{"compound": "VMnRuGe", "space_group": "F-43m", "method": "r²SCAN", "wavelength (dip in reflectance) [nm]": 440, "reflectance (dip in reflectance) [%]": 54}
{"compound": "RuCa4O6", "space_group": "R-3c", "method": "PBEsol+U", "static dielectric constant": 17.3}
{"compound": "beta-Ge3N4", "space_group": "P6_3/m", "method": "r²SCAN", "hole mass (in the ab plane) [m_e]": 8.4, "hole mass (along c) [m_e]": 1.4}
{"compound": "AgSc3S", "space_group": "Pnma", "method": "r²SCAN", "electrons per atom (filled shells, Sc 3d)": 1.9, "band centre from the Fermi level (filled shells, Sc 3d) [eV]": -1.81, "electrons per atom (filled shells, Ag 4d)": 9.7, "band centre from the Fermi level (filled shells, Ag 4d) [eV]": -5.31, "electrons per atom (filled shells, S 3p)": 4.7, "band centre from the Fermi level (filled shells, S 3p) [eV]": -5.41}